DFT results

* trigonal ZrSn2S3Se3 (space group P3m1), +1.5% [11-20] uniaxial strain: HSE06+D3(BJ) lowest Γ-point phonon frequency excluding acoustic modes (imaginary reported as negative) 25.94 cm^-1
* trigonal Zr5WC3 (space group P3m1): MACE-MPA-0 (machine-learned potential) lowest Γ-point phonon frequency excluding acoustic modes (imaginary reported as negative) 29.88 cm^-1
* trigonal ordered TiSSe0.5Te0.5 (space group P3m1): rVV10 lowest Γ-point phonon frequency excluding acoustic modes (imaginary reported as negative) 26.33 cm^-1
* monoclinic SrCdH2O2F2 (space group Pm): SevenNet-0 (machine-learned potential) lowest Γ-point phonon frequency excluding acoustic modes (imaginary reported as negative) 62.71 cm^-1
* hexagonal Mg3N2 (space group P6_3/mmc), (0001)-plane biaxial strain: -0.75%: r²SCAN lowest Γ-point phonon frequency excluding acoustic modes (imaginary reported as negative) 142.5 cm^-1
* monoclinic Sn2TiSe4S2 (space group C2/m): r²SCAN+D3(BJ) lowest Γ-point phonon frequency excluding acoustic modes (imaginary reported as negative) -115.0 cm^-1
* In5Al2As4Bi3 (space group R3m): SevenNet-l3i5 (machine-learned potential) lowest Γ-point phonon frequency excluding acoustic modes (imaginary reported as negative) 16.81 cm^-1
* cubic Gd3ScO (space group Pm-3m), under 1.5 GPa pressure: HSE (remark: not the ground state) lowest Γ-point phonon frequency excluding acoustic modes (imaginary reported as negative) 95.03 cm^-1
* Sb4Se3 (space group R-3m), at 2 GPa: rVV10 lowest Γ-point phonon frequency excluding acoustic modes (imaginary reported as negative) 36.18 cm^-1
* D022 NbNi3, +2% [001] uniaxial strain: r²SCAN lowest Γ-point phonon frequency excluding acoustic modes (imaginary reported as negative) 170.3 cm^-1
* orthorhombic Co3MoN4 (space group Pmn2_1): r²SCAN lowest Γ-point phonon frequency excluding acoustic modes (imaginary reported as negative) 51.80 cm^-1
* orthorhombic WO2F2 (space group Cmcm): r²SCAN+rVV10 lowest Γ-point phonon frequency excluding acoustic modes (imaginary reported as negative) 55.50 cm^-1